Calculated properties

We ran r2SCAN on dhcp Pr (P63/mmc) and found that its width of the energy range where the principal components of Re ε differ in sign is 0.00 eV and its absorptive part ε2 of the interband dielectric function averaged from 800 to 2500 nm is 43.
We ran HSE06+BSE on a 2D slab of Mo2SSe2Te (C2/m) (1 layer) and found that its lowest direct exciton binding energy is 0.499 eV and its energy of the lowest optically active exciton is 1.567 eV.
We ran r2SCAN+rVV10 on TiVS4 (C2/m) and found that its atomic volume is 18 Å³/atom.
We ran HSEsol on La2ScAg3 (P4/mmm) and found that its bulk modulus K is 62 GPa.